First-principles data

Calculations on YMgO(BO3) [No. 62] with r²SCAN yield a constant-volume specific heat capacity at 298 K of 0.631 kJ/(kg K). Calculations on Sn3NO4F3 [No. 146] with vdW-DF2 yield a cell volume per atom of 19.0 Å3/atom. Calculations on BaP [No. 189] with r2SCAN and r2SCAN+rVV10 (remark: signs depend on the cell's orientation) yield a Pockels tensor component r11 of -0.27 pm/V. Calculations on PdSnSb [No. 14] with r²SCAN yield an ε″ (interband, 3 eV) of 20 and an ε″ (interband, 5 eV) of 6.6. Calculations on ScCo2As2 [P4/nmm] with r²SCAN yield a formation energy of -0.56 eV per atom. With r2SCAN+rVV10, we obtain for C16H38I2N4O2 [P-1] an O-site V_zz of -14.7 ×10²¹ V/m², an EFG asymmetry parameter η at the O site of 0.78, a magnitude of C_Q(O) of 9.11 MHz, a highest zero-field quadrupole resonance frequency of the O nuclei of 2.50 MHz, an I-site V_zz of -5.92 ×10²¹ V/m² and an EFG asymmetry parameter η at the I site of 0.66. With r2SCAN+U, we obtain for cubic CsFeO2 a per-atom electron population of the occupied Cs(5p) states of 5.9, a mean energy of the filled cesium 5p states measured from the valence band edge of -8.04 eV, a per-atom electron population of the occupied Fe(3d) states of 5.8, a mean energy of the filled iron 3d states measured from the valence band edge of -4.16 eV, a per-atom electron population of the occupied O(2p) states of 5.2 and a mean energy of the filled oxygen 2p states measured from the valence band edge of -1.81 eV. With r²SCAN, we obtain for Sr(SCN)2 [No. 15] a single-axis rms displacement u_rms (Sr, 298 K) of 0.118 Å, a single-axis rms displacement u_rms (C, 298 K) of 0.127 Å, a single-axis rms displacement u_rms (N, 298 K) of 0.142 Å and a single-axis rms displacement u_rms (S, 298 K) of 0.166 Å. Calculations on Ga3Al2NP4(010) surface [No. 8] (7.5 Å thick film) with PBEsol+D3(BJ) yield a theoretical direct gap E_g,dir of 1.557 eV. Calculations on FePdTeO6 [P42nm] with r2SCAN+U yield a cell volume per atom of 11.2 Å3/atom. Calculations on LaYV2O8 [No. 119] (T = 600 K) with r²SCAN yield a lattice thermal conductivity κ_L of an individual 100 nm crystallite along the a axis of 2.2 W m⁻¹ K⁻¹, a single-grain lattice thermal conductivity κ_l (b axis, 100 nm grain) of 2.2 W m⁻¹ K⁻¹ and a κ_L along c in a single 100 nm grain of 3.0 W m⁻¹ K⁻¹. Calculations on cubic HfV2O7 [No. 205] with r²SCAN yield a static ε_r of 14.4. With PBE, we obtain for BaDy2CuO5 [Pnma] (remark: in its own antiferromagnetic order; 4f moments left out) a magnetization M of 0.00 μB/atom. With r2SCAN+rVV10 and r2SCAN, we obtain for CdBeTe2 [No. 115] an electron Fröhlich parameter α_e of 0.482, an electron polaron binding energy of 13 meV, a polaron-renormalized electron effective mass of 0.33 m₀, a hole Fröhlich coupling constant of 0.553, an E_bind of the hole polaron of 15 meV and a polaron-renormalised hole mass of 0.47 m₀. Calculations on ordered PbHf0.5Ti0.5O3 [No. 146] with r²SCAN yield a bulk elastic modulus of 34 GPa. With DD-RSH-CAM, we obtain for O vacancy in Li3NbO4 [I-43m] (site 24g at 0.12 0.12 0.64) (remark: further charges may be stable) a 300 K emission peak width (FWHM) for capture of a VBM hole by the +1 charge state of 0.78 eV.